With r2SCAN+D3(BJ)+SOC, we obtain for C8H6N2O2Te4 (space group P-1) ((010) biaxial strain, ε = -3%) a density of electronic states g(E) within roughly 0.4 eV on either side of the Fermi level of 0.085 states/eV per atom.

Calculations on CdZnO2 (space group P3m1) with r2SCAN yield a highest longitudinal piezoelectric constant e of 1.02 C/m2, a maximum longitudinal piezoelectric coefficient d33* of 20.8 pC/N, a maximum shear piezoelectric charge constant of 42.0 pC/N, an unsigned hydrostatic piezo coefficient dh of 2.1 pC/N, a largest longitudinal piezoelectric voltage constant of 159 mV m/N and a maximum piezoelectric coupling k² for the thickness mode of 5.1 %.

With r2SCAN, we obtain for 3R-silver indium oxide an electron density-of-states effective mass of 0.32 m0, an effective density of states for electrons at T = 300 K of 4.6e+18 per cm³, an energy of the next conduction band above the lowest one of 4.14 eV, a mh* of 1.3 m0, a hole density-of-states effective mass of 8.3 m0 and an effective valence band density of states (300 K) of 6e+20 per cm³.

Calculations on As2Te3 (space group P21/c) with r2SCAN+rVV10 yield an E_form of 0.02 eV/atom. Measurements on As2Te3 (C2/m) find a formation enthalpy of -37.656 kJ/mol (298.15 K).

With r2SCAN+rVV10, we obtain for RaCdOSe (space group P63mc) a me* (∥ ab) of 0.17 m0 and an electron effective mass along [001] of 0.34 m0.

With r2SCAN, we obtain for ScZr3Ni2 (space group Pmc2_1) an ε′(633 nm) of -1.1 and an imaginary part of the relative permittivity at 633 nm of 22.

With vdW-DF-cx, we obtain for neutral V_Mo in HfZrMoN3 (space group P-6m2) (48-atom cell, μi = μi(pure element)) (remark: doubtful: it includes the strain energy of another functional's geometry) a formation energy of 0.77 eV.

Calculations on Rb2NpO2F4 (space group C2/m) with r2SCAN+U yield a ΔE_hull of 0.0 meV atom⁻¹ and a density of 5.33 g cm⁻³.

With r2SCAN+rVV10, we obtain for C4H10N4Si (space group P2_1) a hole eff. mass (b direction) of 6.7 m0.

With LDA, we obtain for GaAlAsSb (space group P3m1) a minimum optical phonon frequency ω_min at the Γ point (imaginary modes negative) of 49.29 cm⁻¹.

With r2SCAN, we obtain for MgGa4O7 (space group C2/c) a mean on-site force constant Φii of Mg of 167 N/m, a mean on-site force constant Φii of Ga of 375 N/m and a mean on-site force constant Φii of O of 264 N/m.

Calculations on the (021) surface of C14H18O12S2Zn (space group P-1) (top layer H (out of C2HO3), then H (out of 3 H), O, 3 H, 2 H (out of 3 H), C2O3 (out of C2HO3) and C2HO, from the bulk band edges) with HSE06 yield a surface EA of 2.85 eV.

With r2SCAN+rVV10 with HSE06 band edges, we obtain for Sr_Th in Rb2SrThS4 (space group P2/m) (growth conditions most conducive to defect formation) (remark: further charges may be stable) a defect formation energy with EF halfway between the VBM and CBM of 0.31 eV.

Calculations on Y4AgC2 (space group Cmcm) with r2SCAN yield a ΔE_hull of 76 meV atom⁻¹, an energy of cohesion of 5.27 eV/atom and a density of 5.46 g cm⁻³.

Calculations on Tl4Sn5Sb8Se24 (space group C2/m) with r2SCAN+rVV10 yield a mean Bader charge on thallium atoms of 0.59 e, a mean Bader charge on tin atoms of 1.34 e, a mean Bader charge on antimony atoms of 1.02 e and a mean Bader charge on selenium atoms of -0.72 e.

Calculations on CaRh2O4 (space group Pnma) with r2SCAN yield a K/μ of 2.32, a longitudinal elastic wave velocity (vl) of 6.87 km/s, a transverse wave speed cT of 3.59 km/s, a mean sound velocity vm of 4.02 km/s, a θD of 541 K and a theoretical minimum κL of 1.6 W/m·K.

Calculations on ZnHg4S4Se (space group P1) with r2SCAN (remark: doubtful: two programs disagree under PBEsol) yield an E_form of -0.35 eV/atom.

Calculations on TaNiP (space group P-6m2) with rSCAN yield a computed band gap of 0.00 eV.

Calculations on H_i in BaCaZnP2 (space group Cmc2_1) (growth conditions most conducive to defect formation) with r2SCAN+rVV10 with HSE06 band edges yield a defect formation energy with EF halfway between the VBM and CBM of 1.05 eV.

With r2SCAN, we obtain for Li5SbS4 (space group Immm) an E_form of -1.15 eV/atom.

With the bands' velocities (r2SCAN, with PBEsol's spin-orbit correction), we obtain for Sn2Te2Se (space group R-3m) a Drude plasma frequency calculated with r2SCAN of 2.93 eV.

With r2SCAN, we obtain for KGd2CuS4 (space group Cmcm) an electron density-of-states effective mass of 1.1 m0, an effective density of states for electrons at T = 300 K of 2.9e+19 per cm³, a separation between the lowest conduction band and the next one of the same spin of 0.00 eV, a mh* of 1.1 m0, a hole density-of-states effective mass of 1.6 m0 and an effective valence band density of states (300 K) of 5.1e+19 per cm³.

Calculations on LiMnOsO6 (space group C2) with r2SCAN yield an electron effective mass m* of 4.50 m0.

With r2SCAN, we obtain for the Ga 2p core level of InGa3As4 (space group P-43m) (reference: gallium, in space group 64) an EB referred to the valence-band maximum (VBM) of 1116.69 eV, a shift in binding energy of 0.29 eV, an initial-state component of the XPS chemical shift of -0.27 eV and a final-state screening contribution to the chemical shift of 0.56 eV.